We ran r2SCAN+rVV10 on C10H8N2O6V2Zn (P-1) and found that its unit-cell volume (58 atoms) is 609.6 Å³ and its volume per atom is 10.51 Å³.
When WMoS3O (Amm2, #38) is calculated with DFT (PBEsol), the unit cell volume (12 atoms) is 191.4 Å³.
We ran r2SCAN meta-GGA on PbMgS2 (Pmmn, #59) and found that its unit cell volume (Z = 2) is 184.5 Å³.
We ran r2SCAN meta-GGA on ordered Ba0.5Ca0.5TiO3 (I4mm, #107) and found that its conventional cell volume is 249.4 Å³ and its number of atoms in the cell is 20.
We ran DFT (PBE) on thallium arsenic selenide (R3m, #160) and found that its volume of the conventional unit cell (hexagonal axes) is 656.5 Å³ and its number of atoms in the cell is 21.
When RbSc(SO4)2 (R-3, #148) is calculated with r2SCAN meta-GGA, the unit cell volume (hexagonal axes, Z = 3) is 529.2 Å³.
We ran r2SCAN meta-GGA on Al3CrO6 (R3, #146) and found that its volume of the unit cell (hexagonal axes, Z = 3) is 264.3 Å³.
We ran PET-OMat-S (machine-learned potential) on Pd3Bi (I4/mmm, #139) and found that its conventional cell volume (8 atoms) is 142.5 Å³.
We ran r2SCAN+U on BaCo(SeO3)2 (Pnma) and found that its conventional cell volume is 604.0 Å³, its number of formula units Z is 4 and its volume per atom is 15.10 Å³.
We ran r2SCAN+rVV10 on Ni5AlS2 (I4/mmm, #139) and found that its conventional cell volume (Z = 2) is 213.5 Å³.
We ran HSE06 hybrid DFT on ZrMoN (P4/nmm) and found that its unit cell volume is 79.51 Å³ and its number of formula units Z is 2.
We ran DFT (PBEsol) on Ca3PtO4 (I4/mmm, #139) and found that its cell volume V is 213.7 Å³ and its number of atoms in the cell is 16.
We ran r2SCAN+rVV10 on perfluoropentacene (tetradecafluoropentacene) and found that its unit cell volume (72 atoms) is 751.0 Å³ and its volume per atom is 10.43 Å³.
We ran r2SCAN+rVV10 on Ta4ReTe10 (Cm, #8) and found that its unit cell volume is 805.1 Å³, its number of atoms in the cell is 30 and its volume per atom is 26.84 Å³.
When C2H4N2Te2 (P21/c, #14) is calculated with r2SCAN+D3(BJ), the unit-cell volume is 319.3 Å³ and the number of formula units Z is 2.
When MgY2SnS6 (P-6m2, #187) is calculated with DFT (PBE), the unit-cell volume (10 atoms) is 246.2 Å³.
We ran GAM on Ga3Al3P2Sb4 (P3m1) and found that its volume of the conventional unit cell (Z = 1) is 329.3 Å³ and its volume per atom is 27.44 Å³.
We ran WC on PbSn3Se2S2 (Cmmm) and found that its cell volume is 417.3 Å³ and its number of formula units Z is 2.
When strontium lutetium oxide (Pnma, #62) is calculated with HSE06 hybrid DFT, the cell volume V is 392.0 Å³ and the number of formula units Z is 4.
When Ti2AgAu3 (Imma) is calculated with PET-OMat-S (machine-learned potential), the unit-cell volume is 419.4 Å³ and the number of formula units Z is 4.
We ran HSEsol on TlLa3O6 (R-3, #148) and found that its cell volume (hexagonal axes) is 1015 Å³ and its number of formula units Z is 6.
When BaTl2Se4 (Cccm, #66) is calculated with r2SCAN meta-GGA, the volume of the unit cell (Z = 4) is 921.5 Å³.
When chalcopyrite silver gallium disulfide is calculated with SevenNet-l3i5 (machine-learned potential), the cell volume V (Z = 4) is 355.1 Å³ and the volume per atom is 22.19 Å³.
When AgCuAuI2Br2 (Aem2, #39) is calculated with DFT (PBEsol), the unit cell volume (Z = 4) is 826.1 Å³.
When In5NP2As2 (R3m, #160) is calculated with r2SCAN50, the conventional cell volume (hexagonal axes, Z = 3) is 711.4 Å³.
We ran r2SCAN+U on GaCr(BO3)2 (R-3, #148) and found that its conventional cell volume (hexagonal axes, 30 atoms) is 258.9 Å³.
We ran HISS on ReRu2Sb (I4/mmm) and found that its unit cell volume is 120.6 Å³ and its number of formula units Z is 2.
When Zr6Fe14Co8Zn (R3m) is calculated with r2SCAN meta-GGA, the unit-cell volume (hexagonal axes) is 1194 Å³ and the number of atoms in the cell is 87.
When Pb2BiTaO6 (Amm2, #38) is calculated with DFT (PBEsol), the unit cell volume is 332.8 Å³ and the number of atoms in the cell is 20.
When WIr2Al8 (Immm, #71) is calculated with MACE-MPA-0 (machine-learned potential), the unit cell volume is 330.1 Å³ and the number of atoms in the cell is 22.
When Sc2InS (R-3m, #166) is calculated with r2SCAN meta-GGA, the conventional cell volume (hexagonal axes) is 250.9 Å³ and the number of formula units Z is 3.
We ran PET-OMat-S (machine-learned potential) on Ta3Si5C8 (P3m1, #156) and found that its cell volume (16 atoms) is 191.1 Å³ and its volume per atom is 11.94 Å³.